Computed values

Sb$_2$Po$_2$Se (space group R$\bar{3}$m, no. 166) | r2SCAN+rVV10 | mean net atomic charge of Sb from Bader analysis 0.59 e | mean net atomic charge of Po from Bader analysis -0.23 e | mean net atomic charge of Se from Bader analysis -0.73 e
VRuRhGa (space group F$\bar{4}$3m, no. 216) | DFT (r2SCAN) | mean net atomic charge of V from Bader analysis 1.21 e | mean net atomic charge of Ru from Bader analysis -0.76 e | mean net atomic charge of Rh from Bader analysis -0.89 e | mean net atomic charge of Ga from Bader analysis 0.44 e
SrRhBi$_2$ (space group Immm, no. 71) | r2SCAN+rVV10 | mean net atomic charge of Sr from Bader analysis 1.38 e | mean net atomic charge of Rh from Bader analysis -0.81 e | mean net atomic charge of Bi from Bader analysis -0.28 e
BaPdPtBi$_2$ (space group P2$_1$/m, no. 11) | r2SCAN+rVV10 | mean net atomic charge of Ba from Bader analysis 1.30 e | mean net atomic charge of Pd from Bader analysis -0.56 e | mean net atomic charge of Pt from Bader analysis -1.07 e | mean net atomic charge of Bi from Bader analysis 0.17 e
MoOF (space group P3m1) | r2SCAN+U+rVV10 | mean net atomic charge of Mo from Bader analysis 1.99 e | mean net atomic charge of O from Bader analysis -1.21 e | mean net atomic charge of F from Bader analysis -0.77 e
Sc$_2$MnRu$_5$B$_2$ (space group P4/mbm, no. 127) | DFT (r2SCAN) | mean net atomic charge of Sc from Bader analysis 1.59 e | mean net atomic charge of Mn from Bader analysis 0.54 e | mean net atomic charge of Ru from Bader analysis -0.60 e | mean net atomic charge of B from Bader analysis -0.35 e
β-Co$_2$SiO$_4$ | r2SCAN+U | mean net atomic charge of Co from Bader analysis 1.41 e | mean net atomic charge of Si from Bader analysis 3.30 e | mean net atomic charge of O from Bader analysis -1.53 e
C$_{10}$H$_7$CuN$_7$O (space group P$\bar{1}$, no. 2) | r2SCAN+rVV10 | mean net atomic charge of Cu from Bader analysis 1.26 e | mean net atomic charge of C from Bader analysis 0.87 e | mean net atomic charge of O from Bader analysis -1.15 e | mean net atomic charge of N from Bader analysis -1.42 e | mean net atomic charge of H from Bader analysis 0.17 e
CuPd2Te2 (space group Ibam) | DFT (r2SCAN) | mean net atomic charge of Cu from Bader analysis 0.22 e | mean net atomic charge of Pd from Bader analysis -0.14 e | mean net atomic charge of Te from Bader analysis 0.03 e
BeInVF$_6$ (space group P1, no. 1) | r2SCAN+U+rVV10 | mean net atomic charge of Be from Bader analysis 1.78 e | mean net atomic charge of In from Bader analysis 0.97 e | mean net atomic charge of V from Bader analysis 2.11 e | mean net atomic charge of F from Bader analysis -0.81 e
DyGa3 (space group Pm-3m) | DFT (r2SCAN) | mean net atomic charge of Dy from Bader analysis 1.34 e | mean net atomic charge of Ga from Bader analysis -0.45 e
SrNiCuIn (space group R3m, no. 160) | DFT (r2SCAN) | mean net atomic charge of Sr from Bader analysis 1.36 e | mean net atomic charge of Ni from Bader analysis -0.65 e | mean net atomic charge of Cu from Bader analysis -0.50 e | mean net atomic charge of In from Bader analysis -0.20 e